DFT results

According to GGA-PBEsol, Si$_{5}$C$_{3}$ (Amm2) (at 8 GPa) has a maximum distance from Si to its first-shell neighbors of 1.949 Å and a relative volume change of -5.544 %.
At the r²SCAN level, Si$_{3}$Se$_{4}$ (Pbam) shows a maximum distance from Si to its first-shell neighbors of 3.185 Å.
According to r²SCAN, silicon carbide (SiC) (Imm2) (+1.5% biaxial strain in the (001) plane) has a maximum distance from Si to its first-shell neighbors of 1.957 Å and a strain component in the direction normal to (001) of -0.659 %.